DFT results

[DFT (r2SCAN)] SmMoO4Cl [C2/m], neutral Cl vacancy, Cl-rich: formation energy = 3.16 eV
[DFT (PBEsol)] Sc₃Ti₅N₈ [R-3m], uniaxial strain ∥ [1-100]: -1%: calculated energy gap = 0.00 eV